First-principles data

Cu2Ga2Te3S in C2 by r2SCAN+rVV10 and r2SCAN (remark: signs depend on the cell's orientation) → piezoelectric strain coefficient (d34) -0.5 pC/N, piezoelectric strain coefficient (d36) -1.1 pC/N
CsSrIrH6 in P312 by r2SCAN → energy of formation -0.50 eV/atom
α-La2W2O9, O 1s photoelectron line, reference: IrO2, in space group 136 by r2SCAN → binding energy from the valence band top 528.07 eV, binding energy shift -1.93 eV, initial state part of the shift -3.26 eV, screening part of the shift 1.33 eV
tetragonal Li1 O2 Rb5 Se1 in P4/mmm by r2SCAN+rVV10 → field gradient Vzz (Li) -0.85 ×10²¹ V/m², field gradient's asymmetry (Li) 0.00, quadrupole coupling size (Li) 0.821 MHz, highest NQR line (Li) 0.411 MHz, field gradient Vzz (O) -0.39 ×10²¹ V/m², field gradient's asymmetry (O) 0.00
ZrHfN2 in Pmmn by PBEsol → energy of formation -1.91 eV/atom
monoclinic Ba1 Ga1 La1 S4 in P21/m by r2SCAN+rVV10 (remark: elastically unstable) → elastic constant (C44) 21.2 GPa, elastic constant (C55) 31.8 GPa, elastic constant (C66) -3.9 GPa, elastic constant (C15) -20.7 GPa, elastic constant (C25) 0.9 GPa, elastic constant (C35) 2.0 GPa
trigonal Li1 Te2 V1 in P-3m1 by SevenNet-l3i5 (machine-learned potential) → volume 23.5 Å³/atom
tetragonal Al8 Co1 Fe1 Hf2 in I4/mmm by PET-OMat-S (machine-learned potential) → shear modulus (Hill average) 60.09 GPa, Young's modulus (Hill average) 153.6 GPa, elastic constant C11 177.8 GPa, elastic constant C12 78.16 GPa, elastic constant C13 92.29 GPa, elastic constant C33 156.8 GPa